First-principles data

compound  space group  case  method  remark  result
Mg5Cu4Zn  P4/mmm  -  DFT-r2SCAN  -  interband part of Im ε(ω) at a photon energy of 0.5 eV 36; interband part of Im ε(ω) at a photon energy of 0.75 eV 33; interband part of Im ε(ω) at a photon energy of 1 eV 21; interband part of Im ε(ω) at a photon energy of 1.25 eV 26; interband part of Im ε(ω) at a photon energy of 1.5 eV 38; interband part of Im ε(ω) at a photon energy of 2 eV 16
BeCuP  P63mc  -  SevenNet-l3i5 (machine-learned potential)  -  wavenumber of the lowest-lying optical phonon at the Brillouin zone centre (negative if imaginary) 20.61 cm⁻¹
anatase HfO2  -  under 6 GPa pressure  optB88-vdW  -  wavenumber of the lowest-lying optical phonon at the Brillouin zone centre (negative if imaginary) 115.4 cm⁻¹
U2AsN2  P-3m1  -  DFT-PBEsol  -  V/N 16.4 Å3/atom
HfTi2Zn3  P-3m1  -  AM05  doubtful: it includes the strain energy of another functional's geometry  formation enthalpy -0.20 eV/atom
HfCrCo4  F-43m  -  DFT-r2SCAN  -  logarithmic derivative of the magnetic moment with respect to volume 0.89; bulk modulus 173 GPa
Sr2AgMoO6  P21/c  -  DFT-r2SCAN  -  energy offset ΔE to the next same-spin valence band 0.00 eV
LaAu2GaAl  P4/nmm  -  DFT-r2SCAN  -  shortest Au–Ga distance 2.55 Å; shortest Au–Al distance 2.59 Å; shortest La–Ga distance 3.35 Å
Zr6Co2Ru  Immm  -  DFT-r2SCAN  -  avg. Im ε_inter for λ from 800 to 2500 nm 43
Au2Cu2AlIn3Te8  C2  -  PET-OMat-S (machine-learned potential)  -  compression modulus 44 GPa
CaMn3Ga4O12  Im-3  -  r2SCAN+U  -  DOS at the Fermi level 0.30 per eV per atom
LiLu2NbO6  R3  lattice parameters set to LiLa2NbO6 values  DFT-PBEsol  -  wavenumber of the lowest-lying optical phonon at the Brillouin zone centre (negative if imaginary) 110.0 cm⁻¹; direction-averaged optical dielectric constant 4.564; long-wavelength index of refraction (isotropic average) 2.136; double refraction (n_e − n_o) -0.112